Calculated properties

1. ZrMo2Al4 (I4/mmm): r2SCAN energy above the convex hull 35 meV atom⁻¹, E_coh 4.88 eV/atom, density of states at the Fermi level 0.46 per eV per atom, band value of the electronic specific heat coefficient 7.63 mJ/(mol K²), volumetric mass density 5.66 g cm⁻³
2. Pd2CuSn (P4/mmm): PBEsol+DMFT coefficient of the T-linear term in the electronic heat capacity 4.712 mJ/(mol K²)
3. Pd₂Si (P-62m, No. 189): PBEsol+DMFT at 600 K with a fixed double counting relative DMFT spectral weight of the magnetic ions at the poorer gap edge (taken as 0 for no gap or a gap set by a wide band) 0.00 %, electronic heat capacity coefficient by DMFT 1.317 mJ/(mol K²) [expt.: Sommerfeld coefficient = 1.659 mJ/(mol K²) (low-temperature specific heat)]
4. Ce₆PuCoTl₂ (Fm-3m, No. 225): r2SCAN energy above the convex hull 13 meV atom⁻¹, E_coh 3.90 eV/atom, density of states at the Fermi level 1.25 per eV per atom, band value of the electronic specific heat coefficient 29.5 mJ/(mol K²), volumetric mass density 9.73 g cm⁻³, SOC-corrected formation energy -0.322 eV/atom
5. LaCoPdSb₂ (P4/nmm, No. 129): r2SCAN energy above the convex hull 34 meV atom⁻¹, E_coh 4.34 eV/atom, density of states at the Fermi level 0.39 per eV per atom, band value of the electronic specific heat coefficient 4.65 mJ/(mol K²), volumetric mass density 8.65 g cm⁻³, SOC-corrected formation energy -0.766 eV/atom
6. Ba₆Ag₅Ga (Immm, No. 71): r2SCAN energy above the convex hull 49 meV atom⁻¹, E_coh 2.71 eV/atom, density of states at the Fermi level 0.88 per eV per atom, band value of the electronic specific heat coefficient 25.0 mJ/(mol K²), volumetric mass density 5.82 g cm⁻³
7. AuSbO₄ (Cc, No. 9): r2SCAN entropy of lattice vibrations at 50 K 7.8 J/(mol K), entropy of lattice vibrations at 100 K 30.6 J/(mol K), entropy of lattice vibrations at 200 K 78.6 J/(mol K), entropy of lattice vibrations at 298 K 119.4 J/(mol K), entropy of lattice vibrations at 600 K 208.2 J/(mol K), entropy of lattice vibrations at 1000 K 280.8 J/(mol K)
8. Ti₈Si (P-3m1, No. 164): PET-OMat, harmonic, at constant volume, on a structure that the potential relaxed and DFT didn't constant-volume heat capacity C_V at 298 K (MLIP, harmonic approximation) 207.0 J/(mol K)
9. La₂CuSiN (P2₁/m, No. 11): r2SCAN energy above the convex hull 92 meV atom⁻¹, E_coh 5.16 eV/atom, density of states at the Fermi level 0.37 per eV per atom, band value of the electronic specific heat coefficient 4.30 mJ/(mol K²), volumetric mass density 6.04 g cm⁻³
10. Co₆SiSb (P4/mmm, No. 123), -2.25% uniaxial strain along [001]: PBEsol+DMFT coefficient of the T-linear term in the electronic heat capacity 57.952 mJ/(mol K²)
11. Cu₆Sn₅ with Au substituted for 6 of the 12 Cu atoms and Zn for 2 of the 10 Sn atoms: r2SCAN relative formation volume ΔV_f/V_elements -0.947 %, Δ_fH -0.111 eV/atom, energy with respect to the most stable combination of other phases 0.026 eV/atom
12. Fe₂Pt (Immm, No. 71): r2SCAN energy above the convex hull 32 meV atom⁻¹, E_coh 5.22 eV/atom, density of states at the Fermi level 0.55 per eV per atom, band value of the electronic specific heat coefficient 3.87 mJ/(mol K²), volumetric mass density 12.71 g cm⁻³, SOC-corrected formation energy -0.212 eV/atom
13. Zr₂CI₂ (P-3m1, No. 164): r2SCAN+rVV10 energy above the convex hull 0.0 meV atom⁻¹, E_coh 5.59 eV/atom, density of states at the Fermi level 0.15 per eV per atom, band value of the electronic specific heat coefficient 1.75 mJ/(mol K²), volumetric mass density 6.49 g cm⁻³, SOC-corrected formation energy -1.061 eV/atom
14. Nb6NiCu (I4/mmm): r2SCAN energy above the convex hull 95 meV atom⁻¹, E_coh 5.86 eV/atom, density of states at the Fermi level 0.99 per eV per atom, band value of the electronic specific heat coefficient 18.72 mJ/(mol K²), volumetric mass density 8.64 g cm⁻³
15. Cr₅Mn, (100) film, about 13 Å thick ({100} on the underlying cubic axes), with Mo for the outermost Cr: PBEsol+DMFT coefficient of the T-linear term in the electronic heat capacity 15.282 mJ/(mol K²)
16. SrTe₃O₈ (P4₂/m, No. 84): r2SCAN entropy of lattice vibrations at 50 K 22 J/(mol K), entropy of lattice vibrations at 100 K 68 J/(mol K), entropy of lattice vibrations at 200 K 164 J/(mol K), entropy of lattice vibrations at 298 K 247 J/(mol K), entropy of lattice vibrations at 600 K 428 J/(mol K), entropy of lattice vibrations at 1000 K 574 J/(mol K)
17. Sr23BeHf4O32 (Cm): a learned potential, harmonic, at constant volume, without any electrons' part, on a structure that the potential relaxed and DFT didn't constant-volume heat capacity C_V at 298 K (MLIP, harmonic approximation) 1266 J/(mol K)
18. Mg4SnGe (P4/mmm): PBEsol directionally averaged linear coefficient of thermal expansion (CTE) at 300 K 15.93 ppm/K, mean Gruneisen parameter ⟨γ⟩ (300 K) 1.403, Cp (300 K) 142.98 J/(mol K), 298.15 K entropy 193.08 J/(mol K)
19. Ca3Au4In7 (C2/m): r2SCAN energy above the convex hull 21 meV atom⁻¹, E_coh 3.20 eV/atom, density of states at the Fermi level 0.36 per eV per atom, band value of the electronic specific heat coefficient 11.9 mJ/(mol K²), volumetric mass density 8.58 g cm⁻³, SOC-corrected formation energy -0.592 eV/atom
20. amorphous Ta76Ti24: r2SCAN (remark: a learned potential made the glass; some cells are partly ordered) vibrational entropy at 300 K 4.67 k_B per atom, zero-point energy (ZPE) 25.5 meV atom⁻¹
21. Ti₂VIr (P4₂/mmc, No. 131): r2SCAN energy above the convex hull 78 meV atom⁻¹, E_coh 5.88 eV/atom, density of states at the Fermi level 0.77 per eV per atom, band value of the electronic specific heat coefficient 7.28 mJ/(mol K²), volumetric mass density 9.48 g cm⁻³, SOC-corrected formation energy -0.597 eV/atom
22. VPt2S4Te2 (C2/m), sheet, 1 layer: PBEsol+DMFT coefficient of the T-linear term in the electronic heat capacity 70.749 mJ/(mol K²)
23. Pd₈Pt₂Sn (C2/m, No. 12): r2SCAN energy above the convex hull 2 meV atom⁻¹, E_coh 4.52 eV/atom, density of states at the Fermi level 1.12 per eV per atom, band value of the electronic specific heat coefficient 29.0 mJ/(mol K²), volumetric mass density 13.41 g cm⁻³, SOC-corrected formation energy -0.210 eV/atom
24. Ca₆Pd₅Ag (Cmmm, No. 65): r2SCAN energy above the convex hull 20 meV atom⁻¹, E_coh 3.59 eV/atom, density of states at the Fermi level 0.29 per eV per atom, band value of the electronic specific heat coefficient 8.2 mJ/(mol K²), volumetric mass density 5.53 g cm⁻³
25. Ba₄SbTe₂ (I4₁/amd, No. 141): r2SCAN+rVV10 energy above the convex hull 115 meV atom⁻¹, E_coh 3.97 eV/atom, density of states at the Fermi level 0.25 per eV per atom, band value of the electronic specific heat coefficient 4.20 mJ/(mol K²), volumetric mass density 4.85 g cm⁻³, SOC-corrected formation energy -1.579 eV/atom
26. Pt₃GaO₈ (R-3m, No. 166): r2SCAN+rVV10 entropy of lattice vibrations at 50 K 19 J/(mol K), entropy of lattice vibrations at 100 K 55 J/(mol K), entropy of lattice vibrations at 200 K 134 J/(mol K), entropy of lattice vibrations at 298 K 210 J/(mol K), entropy of lattice vibrations at 600 K 384 J/(mol K), entropy of lattice vibrations at 1000 K 529 J/(mol K)
27. La7Pt5 (C2/m): r2SCAN energy above the convex hull 20 meV atom⁻¹, E_coh 5.74 eV/atom, density of states at the Fermi level 0.75 per eV per atom, band value of the electronic specific heat coefficient 21.1 mJ/(mol K²), volumetric mass density 9.07 g cm⁻³, SOC-corrected formation energy -1.049 eV/atom
28. V₄P₂N (Pbam, No. 55): r2SCAN energy above the convex hull 58 meV atom⁻¹, E_coh 5.31 eV/atom, density of states at the Fermi level 0.62 per eV per atom, band value of the electronic specific heat coefficient 10.22 mJ/(mol K²), volumetric mass density 5.63 g cm⁻³
29. Y₄SiAs₂Se (I-4m2, No. 119): r2SCAN energy above the convex hull 29 meV atom⁻¹, E_coh 5.34 eV/atom, density of states at the Fermi level 0.12 per eV per atom, band value of the electronic specific heat coefficient 2.24 mJ/(mol K²), volumetric mass density 5.16 g cm⁻³
30. AgAuSe₄ (P2/c, No. 13): r2SCAN entropy of lattice vibrations at 50 K 45.0 J/(mol K), entropy of lattice vibrations at 100 K 106.8 J/(mol K), entropy of lattice vibrations at 200 K 194.4 J/(mol K), entropy of lattice vibrations at 298 K 250.8 J/(mol K), entropy of lattice vibrations at 600 K 352.8 J/(mol K), entropy of lattice vibrations at 1000 K 429.0 J/(mol K)
31. Hf5Mn4Co (P4/mmm): PBEsol+DMFT coefficient of the T-linear term in the electronic heat capacity 37.38 mJ/(mol K²)
32. BaRuAs (P4/nmm, No. 129): PBEsol+DMFT coefficient of the T-linear term in the electronic heat capacity 5.550 mJ/(mol K²)